Simulation summary

With r2SCAN with HSE06 band edges, we obtain for a hydrogen interstitial defect (H_i) in WMg3O6 in R-3 a zero phonon line (hole capture at charge 0) of 3.64 eV, a relaxation energy (hole capture at charge 0) of 1.12 eV, a mean phonon energy (hole capture at charge 0) of 78 meV, a lower bound on the Huang Rhys factor (hole capture at charge 0) of 14.3, a classical barrier to nonradiative capture (hole capture at charge 0) of 1.41 eV and an emission peak if radiative (hole capture at charge 0) of 2.51 eV.